DFT results

| Crystal | Symmetry | Functional | Result |
|---|---|---|---|
| ScMo2B2 | P4/mbm | r²SCAN | formation energy relative to the convex hull 82 meV/atom; cohesive energy E_c 5.99 eV/atom; density of states at the Fermi level 0.34 per eV per atom; bare electronic specific heat coefficient γ 4.00 mJ/(mol K²); theoretical density 7.22 g/cm3 |
| monoclinic Sc₄Ni₂Zn₅ | No. 10 | r²SCAN | formation energy relative to the convex hull 77 meV/atom; cohesive energy E_c 3.35 eV/atom; density of states at the Fermi level 0.57 per eV per atom; bare electronic specific heat coefficient γ 14.9 mJ/(mol K²); theoretical density 5.56 g/cm3 |
| orthorhombic YCu₅Al | No. 62 | r²SCAN | formation energy relative to the convex hull 7 meV/atom; cohesive energy E_c 4.16 eV/atom; density of states at the Fermi level 0.46 per eV per atom; bare electronic specific heat coefficient γ 7.63 mJ/(mol K²); theoretical density 7.17 g/cm3 |
| monoclinic Cu₃CrF₈ | No. 5 | r2SCAN+U | formation energy relative to the convex hull 98 meV/atom; density of states at the Fermi level 0.20 per eV per atom; bare electronic specific heat coefficient γ 5.8 mJ/(mol K²); theoretical density 4.23 g/cm3 |
| tetragonal NbCu₂Zn | No. 123 | r²SCAN | formation energy relative to the convex hull 69 meV/atom; cohesive energy E_c 3.95 eV/atom; density of states at the Fermi level 0.60 per eV per atom; bare electronic specific heat coefficient γ 5.68 mJ/(mol K²); theoretical density 8.70 g/cm3 |
| tetragonal La₄Ga₂O | No. 139 | r²SCAN | formation energy relative to the convex hull 71 meV/atom; cohesive energy E_c 4.69 eV/atom; density of states at the Fermi level 0.58 per eV per atom; bare electronic specific heat coefficient γ 9.66 mJ/(mol K²); theoretical density 6.06 g/cm3 |
| rhombohedral Ni₂Rh₂Ir | No. 166 | r²SCAN | formation energy relative to the convex hull 71 meV/atom; cohesive energy E_c 5.41 eV/atom; density of states at the Fermi level 1.20 per eV per atom; bare electronic specific heat coefficient γ 14.20 mJ/(mol K²); theoretical density 13.35 g/cm3; ΔH_f (incl. SOC) 0.051 eV/atom |
| tetragonal Zr₂VRu₅B₂ | No. 127 | r²SCAN | formation energy relative to the convex hull 0.0 meV/atom; cohesive energy E_c 6.68 eV/atom; density of states at the Fermi level 0.30 per eV per atom; bare electronic specific heat coefficient γ 7.0 mJ/(mol K²); theoretical density 9.51 g/cm3 |